First-principles data

We ran DFT (r2SCAN) on Sc$_3$PtZn$_2$ (P$\bar{3}$m1) and found that its ω$_p$ is 4.1 eV, its Fermi-surface rms of the electron group velocity is 0.43 ×10⁶ m/s, its density of states at the Fermi level for both spins is 0.64 per eV per atom, its electron-phonon coupling strength is 0.53, its electron-phonon coupling parameter for transport is 0.60 and its phonon energy ħω where cumulative λ$_{tr}$(ω) reaches λ$_{tr}$/2 is 8.0 meV.

When Mg$_3$Ir (P6$_3$cm) is calculated with DFT (r2SCAN), the plasma energy ħω_p along a is 4.5 eV and the c-axis plasma frequency is 4.4 eV.

When LaSn (Cmcm) is calculated with PBEsol + SOC, the ω$_p$ is 2.9 eV, the Fermi-surface rms of the electron group velocity is 0.35 ×10⁶ m/s, the ω$_{log}$ is 11 meV, the Allen–Dynes root-mean-square phonon frequency ω$_2$ is 12 meV, the EPC constant λ × second moment of the phonon energy ⟨ω²⟩ is 45 meV² and the median phonon energy weighted by α²F(ω)/ω is 11 meV.

We ran PBEsol + SOC on Sn$_2$Se$_3$ (P$\bar{3}$m1) and found that its plasma energy ħω_p along a is 3.4 eV and its c-axis plasma frequency is 3.4 eV.

When Hf$_2$S (P6$_3$/mmc) is calculated with DFT (r2SCAN), the ω$_p$ is 3.0 eV, the Fermi-surface rms of the electron group velocity is 0.41 ×10⁶ m/s, the density of states at the Fermi level for both spins is 0.39 per eV per atom, the electron-phonon coupling strength is 0.30, the electron-phonon coupling parameter for transport is 0.35 and the phonon energy ħω where cumulative λ$_{tr}$(ω) reaches λ$_{tr}$/2 is 14 meV.

When La4SiSe2S (P2/m) is calculated with DFT (r2SCAN), the ω$_p$ is 3.7 eV, the Fermi-surface rms of the electron group velocity is 0.60 ×10⁶ m/s, the ω$_{log}$ is 15 meV, the Allen–Dynes root-mean-square phonon frequency ω$_2$ is 18 meV, the EPC constant λ × second moment of the phonon energy ⟨ω²⟩ is 91 meV² and the median phonon energy weighted by α²F(ω)/ω is 14 meV.

We ran DFT (r2SCAN) on La$_5$Sb$_3$Br (P6$_3$/mcm) and found that its ω$_p$ is 2.3 eV, its Fermi-surface rms of the electron group velocity is 0.32 ×10⁶ m/s, its ω$_{log}$ is 11 meV, its Allen–Dynes root-mean-square phonon frequency ω$_2$ is 11 meV, its EPC constant λ × second moment of the phonon energy ⟨ω²⟩ is 46 meV² and its median phonon energy weighted by α²F(ω)/ω is 11 meV.

When MgIn$_3$ (Pm$\bar{3}$m) is calculated with DFT (r2SCAN), the ω$_p$ is 8.7 eV, the Fermi-surface rms of the electron group velocity is 1.49 ×10⁶ m/s, the ω$_{log}$ is 7.6 meV, the Allen–Dynes root-mean-square phonon frequency ω$_2$ is 10 meV, the EPC constant λ × second moment of the phonon energy ⟨ω²⟩ is 61 meV² and the median phonon energy weighted by α²F(ω)/ω is 7.6 meV.

We ran DFT (r2SCAN) on MgZrNi$_4$ (F$\bar{4}$3m) and found that its ω$_p$ is 2.7 eV, its Fermi-surface rms of the electron group velocity is 0.29 ×10⁶ m/s, its density of states at the Fermi level for both spins is 0.42 per eV per atom, its electron-phonon coupling strength is 0.14, its electron-phonon coupling parameter for transport is 0.15 and its phonon energy ħω where cumulative λ$_{tr}$(ω) reaches λ$_{tr}$/2 is 18 meV.

We ran DFT (r2SCAN) on Rb$_2$Hg$_7$ (P$\bar{3}$m1) and found that its ω$_p$ is 3.5 eV, its Fermi-surface rms of the electron group velocity is 0.70 ×10⁶ m/s, its ω$_{log}$ is 2.9 meV, its Allen–Dynes root-mean-square phonon frequency ω$_2$ is 3.9 meV, its EPC constant λ × second moment of the phonon energy ⟨ω²⟩ is 14 meV² and its median phonon energy weighted by α²F(ω)/ω is 2.8 meV.

When CoSbTe (Pmn2$_1$) is calculated with PBEsol + SOC, the ω$_p$ is 2.3 eV, the Fermi-surface rms of the electron group velocity is 0.35 ×10⁶ m/s, the density of states at the Fermi level for both spins is 0.33 per eV per atom, the electron-phonon coupling strength is 0.10, the electron-phonon coupling parameter for transport is 0.13 and the phonon energy ħω where cumulative λ$_{tr}$(ω) reaches λ$_{tr}$/2 is 22 meV.

We ran DFT (r2SCAN) on Ni2ZrSb (P63/mmc) and found that its ω$_p$ is 3.2 eV, its Fermi-surface rms of the electron group velocity is 0.28 ×10⁶ m/s, its ω$_{log}$ is 15 meV, its Allen–Dynes root-mean-square phonon frequency ω$_2$ is 17 meV, its EPC constant λ × second moment of the phonon energy ⟨ω²⟩ is 150 meV² and its median phonon energy weighted by α²F(ω)/ω is 15 meV.